Calculated properties

Q: What does r2SCAN with HSE06 band edges give for an oxygen vacancy (V$_{\mathrm{O}}$) in yttrium oxyfluoride (YOF) in P2$_{1}$/c (remark: further charges may be stable)?
A: The (−/2−) level relative to the valence band maximum is 6.29 eV and the (−/2−) level's depth below the conduction band minimum is 0.36 eV.

Task: estimate the DD-RSH-CAM result for an oxygen vacancy (V$_{\mathrm{O}}$) in LiNbO3-type zinc metatitanate (remark: further charges may be stable).
Answer: (2+/0) level relative to the valence band maximum 4.06 eV, (2+/0) level's depth below the conduction band minimum 1.62 eV and acceptor ionization energy (0/−) 4.32 eV

Task: estimate the hybrid DFT (HSE06) result for a substitutional molybdenum impurity at the titanium site (Mo$_{\mathrm{Ti}}$) in TiO$_{2}$ glass (site-to-site average) (remark: this method failed its lab check; a learned potential made the glass).
Answer: (2+/+) level relative to the valence band maximum 2.80 eV, (2+/+) level's depth below the conduction band minimum 1.44 eV, (+/0) level relative to the valence band maximum 3.29 eV, donor ionization energy (+/0) 0.95 eV, acceptor ionization energy (0/−) 3.71 eV and (0/−) level's depth below the conduction band minimum 0.53 eV

Task: estimate the hybrid DFT (HSE06) result for an oxygen vacancy (V$_{\mathrm{O}}$) in Y(SeO$_{3}$)F in P2$_{1}$/m (on the 2e position, fractional coordinates 0.08, 0.25, 0.48).
Answer: (2+/+) level relative to the valence band maximum 1.40 eV, (2+/+) level's depth below the conduction band minimum 4.10 eV, (+/0) level relative to the valence band maximum 2.07 eV and donor ionization energy (+/0) 3.43 eV

Task: estimate the r2SCAN with HSE06 band edges result for F on O's site in X2-Y2SiO5 in C2/c (site 8f at 0.09 0.5 0.14).
Answer: (+/−) level relative to the valence band maximum 4.92 eV and (+/−) level's depth below the conduction band minimum 1.59 eV

Q: What does hybrid DFT (HSE06) give for As on Si's site in Ba2AgSi3 in Fddd (site 16f at 0.12 0.47 0.12)?
A: The (+/0) level relative to the valence band maximum is 0.16 eV and the donor ionization energy (+/0) is 0.01 eV.

Task: estimate the hybrid DFT (HSE06) result for a substitutional lanthanum impurity at the mercury site (La$_{\mathrm{Hg}}$) in Hg$_{2}$(AsO$_{4}$)F in C2/c (8f lattice site located at 0.05, 0.25, 0.49).
Answer: (+/0) level relative to the valence band maximum 2.18 eV and donor ionization energy (+/0) 0.03 eV

Q: What does r2SCAN+rVV10 with HSE06 band edges give for interstitial S in CsLiHgS2 in Cmme?
A: The (2+/+) level relative to the valence band maximum is 0.34 eV, the (2+/+) level's depth below the conduction band minimum is 3.15 eV, the (+/0) level relative to the valence band maximum is 0.60 eV, the donor ionization energy (+/0) is 2.89 eV, the (0/2−) level relative to the valence band maximum is 2.77 eV and the (0/2−) level's depth below the conduction band minimum is 0.72 eV.